DFT results

r2SCAN meta-GGA run on Sc2Cu3Al (P63/mmc, #194) finished: energy above hull = 2 meV/atom, cohesive energy = 4.27 eV/atom, states at Fermi level = 0.60 per eV per atom, unenhanced Sommerfeld coefficient = 8.52 mJ/(mol K²), density = 5.52 g/cm³
r2SCAN meta-GGA run on Ba4Sr3Au (P4/mmm, #123) finished: energy above hull = 36 meV/atom, cohesive energy = 2.32 eV/atom, states at Fermi level = 0.78 per eV per atom, unenhanced Sommerfeld coefficient = 14.80 mJ/(mol K²), density = 3.95 g/cm³, formation energy with spin-orbit coupling = -0.199 eV/atom
r2SCAN meta-GGA run on FeCo2AuN (P4/mmm, #123) finished: energy above hull = 62 meV/atom, cohesive energy = 4.49 eV/atom, states at Fermi level = 0.56 per eV per atom, unenhanced Sommerfeld coefficient = 6.55 mJ/(mol K²), density = 11.25 g/cm³, formation energy with spin-orbit coupling = -0.038 eV/atom
r2SCAN+rVV10 run on BiI2Br (C2/m, #12) finished: isochoric heat capacity (50 K) = 66.4 J/(mol K), isochoric heat capacity (100 K) = 88.0 J/(mol K), isochoric heat capacity (200 K) = 96.4 J/(mol K), isochoric heat capacity (298 K) = 98.4 J/(mol K), isochoric heat capacity (600 K) = 99.6 J/(mol K), isochoric heat capacity (1000 K) = 99.6 J/(mol K)
r2SCAN meta-GGA run on Fe2HfSb (Fm-3m, #225) finished: energy above hull = 219 meV/atom, cohesive energy = 4.65 eV/atom, states at Fermi level = 0.29 per eV per atom, unenhanced Sommerfeld coefficient = 2.76 mJ/(mol K²), density = 11.3 g/cm³, formation energy with spin-orbit coupling = -0.092 eV/atom
r2SCAN meta-GGA run on BaAgAu2Sn (I-4m2, #119) finished: energy above hull = 42 meV/atom, cohesive energy = 3.53 eV/atom, states at Fermi level = 0.42 per eV per atom, unenhanced Sommerfeld coefficient = 4.90 mJ/(mol K²), density = 9.96 g/cm³, formation energy with spin-orbit coupling = -0.526 eV/atom
PBEsol+DMFT run on IrCo2Pt (P4/nmm), (100) surface, 5.6 Å film finished: electronic heat capacity coefficient γ = 57.16 mJ/(mol K²)
r2SCAN meta-GGA run on LiEuYSe3 (C2/m) finished: energy above hull = 16 meV/atom, cohesive energy = 4.65 eV/atom, states at Fermi level = 0.19 per eV per atom, unenhanced Sommerfeld coefficient = 2.70 mJ/(mol K²), density = 5.39 g/cm³
r2SCAN meta-GGA run on CaCuAuSi2 (I-4m2, #119) finished: energy above hull = 1 meV/atom, cohesive energy = 4.22 eV/atom, states at Fermi level = 0.26 per eV per atom, unenhanced Sommerfeld coefficient = 3.10 mJ/(mol K²), density = 6.79 g/cm³, formation energy with spin-orbit coupling = -0.492 eV/atom
PBEsol+DMFT run on WMo2S2Te4 (P3m1, #156) finished: electronic heat capacity coefficient γ = 1.584 mJ/(mol K²)
r2SCAN meta-GGA run on Zr3Cu3Zn8 (Immm) finished: energy above hull = 43 meV/atom, cohesive energy = 3.14 eV/atom, states at Fermi level = 0.45 per eV per atom, unenhanced Sommerfeld coefficient = 15.0 mJ/(mol K²), density = 7.68 g/cm³
r2SCAN meta-GGA run on U3Fe2Si7 (Cmmm, #65) finished: energy above hull = 0.0 meV/atom, cohesive energy = 5.30 eV/atom, states at Fermi level = 0.40 per eV per atom, unenhanced Sommerfeld coefficient = 11.4 mJ/(mol K²), density = 8.60 g/cm³, formation energy with spin-orbit coupling = -0.441 eV/atom; vs experimental value: density = 8.6 g/cm³ (X-ray density, X-ray diffraction)
r2SCAN meta-GGA run on magnesium tetraborate (MgB4O7) (Cmcm, #63) finished: isochoric heat capacity (50 K) = 4 J/(mol K), isochoric heat capacity (100 K) = 26 J/(mol K), isochoric heat capacity (200 K) = 90 J/(mol K), isochoric heat capacity (298 K) = 146 J/(mol K), isochoric heat capacity (600 K) = 238 J/(mol K), isochoric heat capacity (1000 K) = 274 J/(mol K)
PET-OMAD-S (machine-learned potential) run on BaAl4 (I4/mmm, #139) finished: lowest optical phonon at the zone centre (negative if imaginary) = 70.88 cm⁻¹, mean linear thermal expansion coefficient at 300 K = 18.51 10⁻⁶/K, mean Grüneisen parameter at 300 K = 1.653, heat capacity at constant pressure at 300 K = 118.75 J/(mol K), entropy at 298.15 K = 162.25 J/(mol K)
PBEsol+DMFT run on MgPt4PdSb (P4/mmm, #123) finished: electronic heat capacity coefficient γ = 5.271 mJ/(mol K²)
PET-MAD, by thermodynamic integration run on Zr2Te (Pnma, #62) finished: melting point by a universal potential = 1570 K, heat of fusion by a universal potential = 64.2 kJ/mol, change of volume on melting by a universal potential = 6.5 %
PBEsol+DMFT run on Co3IrNi2 (P2/m) finished: electronic heat capacity coefficient γ = 83.40 mJ/(mol K²)
r2SCAN meta-GGA run on CaAu2Al2 (P4/nmm, #129) finished: energy above hull = 0.0 meV/atom, cohesive energy = 3.91 eV/atom, states at Fermi level = 0.39 per eV per atom, unenhanced Sommerfeld coefficient = 4.60 mJ/(mol K²), density = 8.05 g/cm³, formation energy with spin-orbit coupling = -0.718 eV/atom
r2SCAN meta-GGA run on Pt2InGe2 (C2/m) finished: energy above hull = 109 meV/atom, cohesive energy = 4.68 eV/atom, states at Fermi level = 0.23 per eV per atom, unenhanced Sommerfeld coefficient = 2.65 mJ/(mol K²), density = 11.64 g/cm³, formation energy with spin-orbit coupling = -0.348 eV/atom
r2SCAN meta-GGA run on HfNiPtIn (F-43m, #216) finished: energy above hull = 80 meV/atom, cohesive energy = 5.44 eV/atom, states at Fermi level = 0.58 per eV per atom, unenhanced Sommerfeld coefficient = 5.44 mJ/(mol K²), density = 13.69 g/cm³, formation energy with spin-orbit coupling = -0.663 eV/atom
PBEsol+DMFT run on NbMoSi (Pnma, #62), at 15 GPa finished: electronic heat capacity coefficient γ = 5.835 mJ/(mol K²)
r2SCAN+rVV10 run on Tl2PuGeTe4 (P2/m) finished: energy above hull = 70 meV/atom, cohesive energy = 3.37 eV/atom, states at Fermi level = 0.14 per eV per atom, unenhanced Sommerfeld coefficient = 2.56 mJ/(mol K²), density = 7.78 g/cm³, formation energy with spin-orbit coupling = -0.532 eV/atom
r2SCAN meta-GGA run on SrAg3Ga2 (C2/m, #12) finished: energy above hull = 61 meV/atom, cohesive energy = 2.92 eV/atom, states at Fermi level = 0.42 per eV per atom, unenhanced Sommerfeld coefficient = 6.00 mJ/(mol K²), density = 7.12 g/cm³
PBEsol+DMFT run on SrCu3O4 (Cmmm) finished: electronic heat capacity coefficient γ = 25.184 mJ/(mol K²)
r2SCAN+rVV10 run on double perovskite Cs2TlAgCl6 finished: energy above hull = 0.0 meV/atom, cohesive energy = 3.05 eV/atom, states at Fermi level = 0.03 per eV per atom, unenhanced Sommerfeld coefficient = 0.7 mJ/(mol K²), density = 4.52 g/cm³, formation energy with spin-orbit coupling = -1.545 eV/atom
r2SCAN meta-GGA run on silver selenite (Ag2SeO3) (P21/c, #14) finished: isochoric heat capacity (50 K) = 52.8 J/(mol K), isochoric heat capacity (100 K) = 82.8 J/(mol K), isochoric heat capacity (200 K) = 111.0 J/(mol K), isochoric heat capacity (298 K) = 126.0 J/(mol K), isochoric heat capacity (600 K) = 142.2 J/(mol K), isochoric heat capacity (1000 K) = 146.4 J/(mol K)
r2SCAN meta-GGA run on ZnGa4Al15 (P4/mmm, #123) finished: energy above hull = 51 meV/atom, cohesive energy = 3.28 eV/atom, states at Fermi level = 0.35 per eV per atom, unenhanced Sommerfeld coefficient = 16.2 mJ/(mol K²), density = 3.88 g/cm³
r2SCAN meta-GGA run on TaMnGa (Imma, #74) finished: energy above hull = 17 meV/atom, cohesive energy = 4.94 eV/atom, states at Fermi level = 0.31 per eV per atom, unenhanced Sommerfeld coefficient = 2.16 mJ/(mol K²), density = 11.38 g/cm³, formation energy with spin-orbit coupling = -0.264 eV/atom
r2SCAN meta-GGA run on Au8ZnSn2 (C2/m, #12) finished: energy above hull = 41 meV/atom, cohesive energy = 3.28 eV/atom, states at Fermi level = 0.29 per eV per atom, unenhanced Sommerfeld coefficient = 7.5 mJ/(mol K²), density = 14.71 g/cm³, formation energy with spin-orbit coupling = -0.059 eV/atom
r2SCAN meta-GGA run on La4AuIn3 (P4/mmm, #123) finished: energy above hull = 37 meV/atom, cohesive energy = 3.98 eV/atom, states at Fermi level = 0.82 per eV per atom, unenhanced Sommerfeld coefficient = 15.44 mJ/(mol K²), density = 7.62 g/cm³, formation energy with spin-orbit coupling = -0.690 eV/atom
r2SCAN+rVV10 run on EuTh4As5 (C2/m, #12) finished: energy above hull = 3 meV/atom, cohesive energy = 5.94 eV/atom, states at Fermi level = 0.51 per eV per atom, unenhanced Sommerfeld coefficient = 11.9 mJ/(mol K²), density = 8.91 g/cm³, formation energy with spin-orbit coupling = -1.632 eV/atom
r2SCAN, harmonic run on ZrIr (Cmcm) finished: ratio of the lowest phonon gap's upper edge to its lower (1 if there is no gap) by r2SCAN = 1, zero-point energy by r2SCAN = 26.1 meV per atom, vibrational entropy at 298 K by r2SCAN = 74.4 J/(mol K)